Simulation summary

LiNbMoO6 (R3) was studied in r2SCANh, where its magnetic moment equals 0.00 μ_B/atom.